DFT results

At the DFT (r2SCAN) level, the zirconium manganese silicide Zr2MnSi2 (space group P4/mbm) shows a density of 5.71 g/cm³, a cohesive energy of 5.57 eV/atom and a states at Fermi level of 0.548 per eV per atom.